crystal	space group	method	remark	result
Sb4STe5	C2/m, monoclinic	PET-MAD-S 1.6+D3(BJ) (machine-learned potential)	-	unit cell volume 630.2 Å³; number of formula units Z 2; volume per atom 31.51 Å³
Li2VScO4	P2/m	SevenNet-0 (machine-learned potential)	-	unit cell volume (8 atoms) 79.63 Å³; volume per atom 9.954 Å³
Al2Y3InN6	Cm, monoclinic	GGA-PBEsol	-	unit cell volume 342.3 Å³; number of atoms in the cell 24
NbMnBa2O6	Fm-3m, cubic	r²SCAN	-	unit cell volume 531.2 Å³; number of formula units Z 4; volume per atom 13.28 Å³
Cu2BaO2	I4_1/amd, tetragonal	r2SCAN+rVV10	-	unit cell volume (20 atoms) 324.0 Å³
B20 CoSi	P213	GFN1-xTB (tight binding)	-	unit cell volume 91.93 Å³; number of atoms in the cell 8
half-Heusler yttrium platinum antimonide	-	r2SCAN+rVV10	-	unit cell volume 282.2 Å³; number of formula units Z 4
Sn3Si2Ge2C3	Cm, monoclinic	HSE	-	unit cell volume (Z = 2) 338.5 Å³; volume per atom 16.92 Å³
AlMo2Mn	F-43m	r²SCAN	not the ground state; doubtful	unit cell volume (16 atoms) 240.5 Å³; volume per atom 15.03 Å³
α-tin monoxide	P4/nmm, tetragonal	DFT-LDA	-	unit cell volume (4 atoms) 66.59 Å³; volume per atom 16.65 Å³
GaZn2Ca3	P-3m1, trigonal	GGA-PBEsol	-	unit cell volume 282.7 Å³; number of atoms in the cell 12; volume per atom 23.56 Å³
Mo2NbTaB4	Amm2, orthorhombic	r²SCAN	-	unit cell volume (16 atoms) 172.6 Å³
MnAgRbO3	P2_1/m, monoclinic	r2SCAN+U	-	unit cell volume (12 atoms) 195.1 Å³
Ru3Ta3P2	Pm, monoclinic	PET-OMat-S (machine-learned potential)	doubtful: it relaxed to a cell whose proportions differ from the given one's by over 8%	unit cell volume 123.9 Å³; number of atoms in the cell 8
TlCu2Se2	I4/mmm, tetragonal	GGA-PBEsol	-	unit cell volume (10 atoms) 201.8 Å³
Ag3Ca3AsP2	P-62m, hexagonal	r²SCAN	-	unit cell volume (Z = 1) 183.5 Å³
CdTlMg10	C2, monoclinic	GGA-PBE	-	unit cell volume (Z = 2) 548.1 Å³
InYCs2I6	P4/mmm, tetragonal	r²SCAN	-	unit cell volume (10 atoms) 503.2 Å³
La2STeH2	P-3m1, trigonal	r²SCAN	-	unit cell volume (6 atoms) 122.7 Å³
NbRuIrCu	Pmmm	HSE	-	unit cell volume (Z = 1) 56.13 Å³; volume per atom 14.03 Å³
GeSi3C	R3m, rhombohedral	GFN1-xTB (tight binding)	-	unit cell volume (hexagonal axes) 548.0 Å³; number of atoms in the cell 30
cubic perovskite barium stannate	-	r²SCAN	-	unit cell volume 70.50 Å³; number of atoms in the cell 5
NiMn2PdPt2Co2	C2/m, monoclinic	GGA-PBEsol	-	unit cell volume (Z = 2) 203.6 Å³; volume per atom 12.73 Å³
beta-potassium bismuth sulfide	-	r²SCAN	-	unit cell volume (hexagonal axes) 326.9 Å³; number of atoms in the cell 12